{"compound": "IO5Pa", "space_group": "Pmn21, no. 31", "method": "DFT-r2SCAN", "volume of the conventional unit cell (28 atoms) [Å³]": 491.1}
{"compound": "BrGeI", "space_group": "C2/m, no. 12", "method": "vdW-DF", "unit-cell volume [Å³]": 425.6, "number of formula units Z": 4}
{"compound": "COTe", "space_group": "R3m, no. 160", "method": "optB88-vdW", "volume of the conventional unit cell (hexagonal axes, Z = 3) [Å³]": 241.1}
{"compound": "aluminum nitride", "space_group": "P63/mmc, no. 194", "method": "PET-OMat-S+D3(BJ) (machine-learned potential)", "unit-cell volume (4 atoms) [Å³]": 33.54}
{"compound": "Cu2Bi2TiO4SeS", "space_group": "Cmcm", "method": "DFT-PBEsol", "unit cell volume (44 atoms) [Å³]": 634.5}
{"compound": "Cu2F6Mn", "space_group": "P21/c, no. 14", "method": "DFT-r2SCAN", "unit cell volume (18 atoms) [Å³]": 212.6}
{"compound": "EuP2Pd2", "space_group": "I4/mmm, no. 139", "method": "DFT-r2SCAN", "unit cell volume (10 atoms) [Å³]": 171.2, "volume per atom [Å³]": 17.12}
{"compound": "Al2S5Zr", "space_group": "P-3m1, no. 164", "method": "r2SCAN+rVV10", "unit cell volume (8 atoms) [Å³]": 175.8}
{"compound": "BaCd2Sb2", "space_group": "P-3m1, no. 164", "method": "DFT-r2SCAN", "volume of the conventional unit cell (Z = 1) [Å³]": 163.9}
{"compound": "AgNaS", "space_group": "Fddd, no. 70", "method": "DFT-r2SCAN", "unit cell volume [Å³]": 1111, "number of atoms in the cell": 48, "volume per atom [Å³]": 23.15}
{"compound": "Hf4MgN5", "space_group": "I4/m, no. 87", "method": "DFT-r2SCAN", "conventional cell volume [Å³]": 226.4, "number of atoms in the cell": 20}
{"compound": "IrMo", "space_group": "R-3m, no. 166", "method": "MACE-MPA-0 (machine-learned potential)", "cell volume V (hexagonal axes, Z = 3) [Å³]": 90.04}